{"formula": "MnMgLa2O6", "sg": "R-3, no. 148", "case": "(10-14) surface, sites: 1", "xc": "the study of adsorption in the RPA (on RPBE's orbitals and r²SCAN's structures)", "adsorption energy of CO in the random phase approximation [eV]": -0.16}